At the HISS level, NiGe<sub>3</sub>Se<sub>2</sub>Te<sub>2</sub> [Cm] (remark: doubtful: it relaxed to a cell whose proportions differ from the given one's by over 8%) shows a calculated energy gap of 0.30 eV.

At the DFT (r2SCAN) level, BaReO<sub>4</sub>F [C2/m] shows a m<sub>e</sub>* (DOS) of 3.1 m_e, an effective conduction band density of states (300 K) of 1.3e+20 cm⁻³, an energy separation between the two lowest conduction bands of 0.09 eV, a valence-band hole effective mass of 15 m_e, a density of states effective mass of holes of 24 m_e and an effective density of states in the valence band at room temperature of 2.9e+21 cm⁻³.

According to DFT (r2SCAN), BaCdIn3 [I-4m2] (+2% uniaxial strain along [100]) has a cell length c of 12.25 Å, a mass density of 6.640 g/cm³, a mean NN distance of 3.072 Å, a shortest Ba nearest-neighbour distance of 3.762 Å, a longest Ba–X distance (X = first-shell neighbor) of 3.962 Å and a mean transverse strain ε<sub>trans</sub> of -0.511 %.

According to r2SCAN with HSE06 band edges, a promethium-on-calcium substitution (Pm<sub>Ca</sub>) in olivine-type Ca<sub>2</sub>SiS<sub>4</sub> (4c position, (x, y, z) = (0.23, 0.25, 0.48), growth chemical potentials minimizing the defect's E<sub>form</sub>) (remark: further charges may be stable) has an energy of formation for net charge +1 with the electron chemical potential at the VBM of -1.95 eV, an energy of formation for net charge 0 with the electron chemical potential at the VBM of 1.42 eV and an energy of formation for net charge -2 with the electron chemical potential at the VBM of 10.15 eV.